Simulation summary

We ran DFT-r2SCAN on monoclinic Na2ZrMo3O12 (C2/c) and found that its volume of the unit cell (Z = 4) is 898.6 Å³ and its volume per atom is 12.48 Å³.
When Ir3Ni2 (I4/mmm) is calculated with DFT-PBEsol, the volume of the unit cell is 126.9 Å³ and the number of formula units Z is 2.